hexagonal Tc₄CN (#187)
functional: r2SCAN
volume of the unit cell: 67.20 Å³
number of atoms in the cell: 6

monoclinic K₂BaSrI₆ (#12)
functional: MS-B86bl
unit cell volume: 1024 Å³
number of formula units Z: 2
volume per atom: 51.22 Å³